DFT results

- rhombohedral Ni₂Ge₃O₈ (R3̄m): r2SCAN+U calculated least direct gap 3.78 eV
- triclinic C₁₂H₂₂O₄ (P1̄): HSE calculated least direct gap 6.86 eV, calculated band gap with spin-orbit coupling 6.86 eV
- monoclinic In₃O₂(OH)₄F (P2₁/m): HSE06+D3 calculated least direct gap 4.10 eV, calculated band gap with spin-orbit coupling 4.10 eV, density 5.42 g/cm³, energy above competing phases 15 meV/atom
- Na2AgHgF8 (P-1): HSE calculated least direct gap 2.94 eV, calculated band gap with spin-orbit coupling 2.22 eV
- triclinic BaZnP₂O₇ (P1̄): HSE06+D3 calculated least direct gap 6.63 eV
- tetragonal Ca₂CuScO₃Se (P4/nmm): HSE calculated least direct gap 2.60 eV, calculated band gap with spin-orbit coupling 2.56 eV
- orthorhombic TlP (P2₁2₁2₁): r2SCAN+rVV10 calculated least direct gap 0.58 eV
- monoclinic Y₂Ti₂O₇ (P2₁): HSE calculated least direct gap 4.74 eV, calculated band gap with spin-orbit coupling 4.74 eV
- cubic RbTlGe₂Te₃ (P2₁3): HSE calculated least direct gap 1.78 eV, calculated band gap with spin-orbit coupling 1.34 eV
- cubic NaLi₂Sb (Fm3̄m): r²SCAN calculated least direct gap 2.41 eV, calculated band gap with spin-orbit coupling 0.99 eV
- triclinic Mn₇(PO₄)₆ (P1̄): HSE calculated least direct gap 2.03 eV
- monoclinic LiYbW₂O₈ (P2/c): HSE06+D3 calculated least direct gap 4.72 eV
- orthorhombic CsTcF₅ (Imma): HSE calculated least direct gap 3.55 eV
- Rb2ZrI4Br2 (I4/mmm): HSE calculated least direct gap 2.65 eV, calculated band gap with spin-orbit coupling 2.49 eV, calculated least direct gap with spin-orbit coupling 2.49 eV
- orthorhombic Rb₂CrBrCl₃ (Aea2): HSE calculated least direct gap 2.92 eV
- monoclinic ordered Sr₃Sb₀.₅P₁.₅ (P2₁/m): HSE calculated least direct gap 1.30 eV, calculated band gap with spin-orbit coupling 1.27 eV, calculated least direct gap with spin-orbit coupling 1.27 eV
- monoclinic Sr₂Al(CO₃)F₅ (P2₁/c): HSE calculated least direct gap 7.45 eV, calculated band gap with spin-orbit coupling 7.45 eV, density 3.79 g/cm³, energy above competing phases -22 meV/atom; vs observed: density = 3.86 g/cm³ (stenonite, monoclinic)
- monoclinic SrZr(PO₄)₂ (C2/m): HSE calculated least direct gap 5.91 eV, calculated band gap with spin-orbit coupling 5.91 eV
- GaSiCN (Pmm2): r²SCAN calculated least direct gap 1.83 eV
- WBr2Cl2 (C2/m): r2SCAN+U+rVV10 calculated least direct gap 1.20 eV, calculated band gap with spin-orbit coupling 1.20 eV
- K3SbO3 (P213): HSE calculated least direct gap 4.41 eV, calculated band gap with spin-orbit coupling 4.39 eV, calculated least direct gap with spin-orbit coupling 4.39 eV
- vacancy-ordered double perovskite Rb₂ZrCl₆ (Fm3̄m): HSE calculated least direct gap 4.84 eV, calculated band gap with spin-orbit coupling 4.79 eV
- monoclinic K₂BaZn₂Se₄ (C2/m): HSE calculated least direct gap 2.63 eV, calculated band gap with spin-orbit coupling 2.52 eV
- triclinic Sm₄PdO₇ (P1̄): HSE (remark: 4f levels left out) calculated least direct gap 2.88 eV, calculated band gap with spin-orbit coupling 2.75 eV